Computed values

r2SCAN run on AuCu3Sn4 (space group C2/m) finished: conventional cell volume = 315.5 Å³, number of formula units Z = 2